DFT results

compound  symmetry  method  result
Al2Ga2P3As  Fmm2  LAK  cell volume 690.0 Å³; number of formula units Z 4
TiSnS4  Imma  GGA-PBE  cell volume (Z = 4) 539.0 Å³; volume per atom 22.46 Å³
FeO  C2/c  HSE  cell volume 81.52 Å³; number of formula units Z 4; volume per atom 10.19 Å³
SrMgSe2  R-3m  PET-MAD-S 1.6 (machine-learned potential)  cell volume (hexagonal axes, Z = 3) 303.8 Å³
Al3Sb2As  Cmcm  OFR2  cell volume 513.3 Å³; number of formula units Z 4
Ge2Se5  C2221  r2SCAN+rVV10  cell volume (Z = 8) 1563 Å³
GaAl2PAs2  P3m1  GFN1-xTB (tight binding)  cell volume 133.0 Å³; number of atoms in the cell 6; volume per atom 22.16 Å³
GdAu2  Cmcm  r²SCAN  cell volume 261.1 Å³; number of formula units Z 4
Zr2TiN  C2221  r²SCAN  cell volume (Z = 4) 268.6 Å³
zinc blende cadmium sulphide  -  GGA-PBEsol  cell volume 197.6 Å³; number of formula units Z 4; volume per atom 24.70 Å³
PbMgSSe  Pmm2  WC  cell volume 101.1 Å³; number of formula units Z 1
VNi3Se4  P-42m  PET-OMat-S (machine-learned potential)  cell volume 156.2 Å³; number of atoms in the cell 8
TiPt3Ag2  P2/m  r2SCAN+SOC  cell volume (6 atoms) 94.21 Å³
ordered Mg0.25Cd0.75Te  Amm2  r2SCAN+rVV10  cell volume 551.5 Å³; number of atoms in the cell 16; volume per atom 34.47 Å³
Pb5CdS3Te3  P3m1  GGA-PBEsol  cell volume (Z = 1) 338.9 Å³
CaLu2Po4  P2/m  r2SCAN+rVV10  cell volume 246.3 Å³; number of atoms in the cell 7
Sc2SnAs  R-3m  HISS  cell volume (hexagonal axes) 270.5 Å³; number of formula units Z 3; volume per atom 22.54 Å³
Pt3CuBi8  R-3  r2SCAN+rVV10  cell volume (hexagonal axes, Z = 3) 911.5 Å³; volume per atom 25.32 Å³
RuCo2PdNi4  Pmmm  MACE-MPA-0 (machine-learned potential)  cell volume 96.03 Å³; number of atoms in the cell 8
Au5Ag  P-62m  PET-MAD-S 1.6 (machine-learned potential)  cell volume 106.9 Å³; number of formula units Z 1
Y2FeAl4Ga2  I4/mmm  GGA-PBEsol  cell volume 318.3 Å³; number of atoms in the cell 18
MnFeCo6Pt2Ni6  I-42m  MACE-MPA-0 (machine-learned potential)  cell volume 376.8 Å³; number of formula units Z 2
La2ScAlO6  P4/mmm  GGA-PBE  cell volume (10 atoms) 123.1 Å³; volume per atom 12.31 Å³
Ac4GeS3  I4/mmm  r²SCAN  cell volume 483.5 Å³; number of formula units Z 2
Sn2OF5  C2/m  r2SCAN+rVV10  cell volume 448.6 Å³; number of atoms in the cell 32
HfVSi  P4/nmm  r²SCAN  cell volume 95.04 Å³; number of atoms in the cell 6
VWCN  P3m1  PET-OMat-S (machine-learned potential)  cell volume (4 atoms) 39.04 Å³
MoIrSi  F-43m  optB88-vdW  cell volume (12 atoms) 202.5 Å³; volume per atom 16.88 Å³
Li2Ge2O5  Ccc2  r²SCAN  cell volume (36 atoms) 451.1 Å³
PtCu3  Pm-3m  r²SCAN  cell volume 50.00 Å³; number of formula units Z 1
SrNiPdSi  P63mc  SOGGA  cell volume 153.7 Å³; number of atoms in the cell 8
Pb7HgTe8  Pmmm  r²SCAN  cell volume 545.5 Å³; number of formula units Z 1